Simulation summary

formula; symmetry; functional; site-projected magnetic moment of Ni [μ_B]
NiMn5Cl12; C2/m; r²SCAN+U+rVV10; -1.69